Calculated properties

Compound  Space group  Method  Remark  Result
AuMn31N32  I4/mmm, #139  DFT-r2SCAN  -  volume of the unit cell (Z = 2) 1196 Å³
Cd5S3SeTe  R3m  DFT-r2SCAN  -  unit cell volume (hexagonal axes) 836.0 Å³; number of formula units Z 3
FeSi  P6/mmm  MACE-MPA-0 (machine-learned potential)  -  cell volume (6 atoms) 78.92 Å³
Rh2CoMg  Fm-3m, #225  DFT-r2SCAN  -  unit cell volume (16 atoms) 220.3 Å³; volume per atom 13.77 Å³
rhombohedral BiI3  R-3, #148  HSE06+D3  -  cell volume V (hexagonal axes, Z = 6) 966.2 Å³
CaRbI3  Pnma, #62  DFT-r2SCAN  -  volume of the unit cell (20 atoms) 851.6 Å³
Hf4BNS2  P-3m1, #164  PET-OMat-S (machine-learned potential)  -  cell volume 121.5 Å³; number of atoms in the cell 8
Sn2GeSiO8  C2, #5  MACE-MPA-0+D3(BJ) (machine-learned potential)  -  volume of the conventional unit cell 388.3 Å³; number of formula units Z 2
Zr9Ga2C6  C2/m  DFT-r2SCAN  -  unit cell volume 546.7 Å³; number of formula units Z 2; volume per atom 16.08 Å³
Sn2Hf2S5Se3  Pm, #6  r²SCAN+D3(BJ)  -  cell volume 289.2 Å³; number of formula units Z 1
TiTaC  R3m  SevenNet-l3i5 (machine-learned potential)  -  conventional cell volume (hexagonal axes) 123.2 Å³; number of atoms in the cell 9
CoF2  P42/mnm, #136  r²SCAN+U  -  unit cell volume (6 atoms) 70.20 Å³
SnClF  Pnma, #62  r²SCAN+rVV10  -  unit cell volume (12 atoms) 264.6 Å³
LiFe2SiP  I4mm  SevenNet-l3i5 (machine-learned potential)  -  cell volume 134.1 Å³; number of formula units Z 2
Ga5In3N8  P3m1, #156  PET-MAD-S 1.6 (machine-learned potential)  -  unit-cell volume 206.6 Å³; number of formula units Z 1
WMoS6  P4/n, #85  DFT-HSE06  -  unit cell volume (16 atoms) 427.8 Å³; volume per atom 26.74 Å³
(HClO)(Cl2)·H2O  Cm, #8  rev-vdW-DF2  -  volume of the conventional unit cell 274.6 Å³; number of formula units Z 2; volume per atom 17.16 Å³
CdZrS3  R-3c  DFT-PBE  -  unit cell volume (hexagonal axes) 682.0 Å³; number of formula units Z 6; volume per atom 22.73 Å³
VYO4  P4/nbm, #125  DFT-r2SCAN  -  unit cell volume 140.5 Å³; number of formula units Z 2
GaPd2Sc  Fm-3m, #225  DFT-PBEsol  -  unit cell volume 249.8 Å³; number of formula units Z 4; volume per atom 15.61 Å³
InGaO3  R-3  DFT-PBEsol  -  conventional cell volume (hexagonal axes, Z = 6) 335.9 Å³
CrB-type YSi  -  LAK  -  cell volume 176.3 Å³; number of formula units Z 4
Cd2Mg4S5Se  R3m  DFT-PBEsol  -  unit cell volume (hexagonal axes, Z = 3) 857.6 Å³
Ni2CaGe2  I4/mmm, #139  DFT-r2SCAN  -  volume of the unit cell (10 atoms) 163.5 Å³
Al2CuPtAg2  C2, #5  HSE03+SOC  doubtful: the cells may differ in a second way, such as a distortion that only some of them made, so their differences needn't come from the stated change  unit cell volume 187.8 Å³; number of atoms in the cell 12
GaAlP2  P-4m2  DFT-r2SCAN  -  unit cell volume 81.68 Å³; number of formula units Z 1
CaNiGa6  P4/mmm  DFT-r2SCAN  -  cell volume 141.0 Å³; number of formula units Z 1
InHf2C  R3m, #160  r²SCAN+rVV10  -  volume of the unit cell (hexagonal axes) 209.2 Å³; number of atoms in the cell 12
InMnF3  Pm-3m, #221  r²SCAN+U  -  unit-cell volume 76.20 Å³; number of atoms in the cell 5; volume per atom 15.24 Å³
La2ScAlO6  P4/mmm  MACE-MPA-0 (machine-learned potential)  -  unit cell volume 122.3 Å³; number of atoms in the cell 10
Cs2PF6  Fm-3m, #225  mBEEF  -  volume of the unit cell (Z = 4) 754.8 Å³
CaCo2Ga3  Cmcm  DFT-r2SCAN  -  cell volume 393.1 Å³; number of atoms in the cell 24; volume per atom 16.38 Å³